Calculated properties

[r2SCAN] rhombohedral Co3NiAl3 (R3m, #160) (remark: doubtful): cell volume (hexagonal axes, Z = 3) = 257.6 Å³, volume per atom = 12.26 Å³